First-principles data

Na₂YScSeS₃ [Pm] by PBE0 -> theoretical band-gap energy 3.5 eV